Calculated properties

Compound; Space group; Case; Method; Remark; Result
AgCoSe2O8; C2/m; -; r2SCAN+U; -; net magnetization 0.0 μ_B/atom
Sn4Ga2Ba3; C2/m; -; r2SCAN; -; "solar absorptance at zero transmittance 49 %; luminous transmittance of a 10 nm thick film 20 %; spectral width of the hyperbolic regime 0.00 eV; mean interband ε″ (800–2500 nm) 20"
AlN; Fm-3m; mobile holes (h⁺); HSE06 + SOC; -; "largest ratio of power factor to scattering time at 300 K 23 ×10¹⁰ W/(m K² s); largest ratio of power factor to scattering time at 600 K 63 ×10¹⁰ W/(m K² s); largest ratio of power factor to scattering time at 900 K 110 ×10¹⁰ W/(m K² s)"
Cu9Mn3Pr2As7; P-6; -; r2SCAN; -; "modulus of elasticity in shear 45.0 GPa; E 118 GPa; Poisson's ratio 0.31; density ρ 7.57 g/cc; bulk modulus of elasticity 103 GPa; universal elastic anisotropy (AU) 0.09"
Y2GeAt2; R-3m; -; r2SCAN+rVV10; -; "Y 4d PDOS per atom integrated over occupied states 1.9; Y 4d-band center vs. VBM (occupied states) -2.20 eV; Ge 4s PDOS per atom integrated over occupied states 1.4; Ge 4s-band center vs. VBM (occupied states) -7.61 eV; Ge 4p PDOS per atom integrated over occupied states 3.4; Ge 4p-band center vs. VBM (occupied states) -1.16 eV"
Au2MgSc2; P4/mbm; -; r2SCAN; -; B0 95 GPa
Ca2Mn2Si4O11(OH)4·2H2O; C2; -; HSE06; -; computed smallest valence-to-conduction band separation at the same k-point 3.19 eV
SnPd2BaSb; P21/m; -; r2SCAN; -; "Ba 5p PDOS per atom integrated over occupied states 6.0; occupied Ba 5p band center relative to the Fermi level -13.37 eV; Pd 4d PDOS per atom integrated over occupied states 9.4; occupied Pd 4d band center relative to the Fermi level -3.11 eV; Sn 5s PDOS per atom integrated over occupied states 1.5; occupied Sn 5s band center relative to the Fermi level -7.28 eV"
Ga2IrRuLa; I-4m2; (100) facet, film thickness 8.7 Å; PBEsol; -; electron work function 4.2 eV
GaCuNiMn; F-43m; -; r2SCAN; metallic, and in good metals electrons carry most of the heat; "Pugh ratio (K/G) 3.14; longitudinal acoustic velocity 5.04 km s⁻¹; transverse elastic wave velocity vt 2.38 km s⁻¹; average sound speed v_avg 2.68 km s⁻¹; ΘD 345 K; minimal lattice thermal conductivity (k_min) 1.0 W m⁻¹ K⁻¹"
VCr3GaTe8; R3m; at 600 kelvin; r2SCAN+rVV10; -; "force from third-order IFCs as % of that from second-order IFCs at classical thermal displacements 28; four-phonon share of heat-carrying phonon scattering in per cent 25; percentage of κ_lat carried by phonon coherences 20"
Ni5LaSi2; Immm; -; r2SCAN; -; net magnetization 0.0 μ_B/atom